{"compound": "Ni2PtGe", "space_group": "I4/mcm", "method": "r2SCAN", "volume of the unit cell [Å³]": 201.0, "number of atoms in the cell": 16}